DFT results

DFT-r2SCAN gives YScPt4In2 (P-6m2) an electric field gradient Vzz at In of 17.3 ×10²¹ V/m², an In-site field-gradient asymmetry parameter of 0.00, an In quadrupolar coupling constant CQ (absolute value) of 323 MHz and a highest-frequency In NQR line of 53.8 MHz. r2SCAN+rVV10 predicts that orthorhombic YRuAl (Pnma) has a bulk modulus B0 of 118 GPa.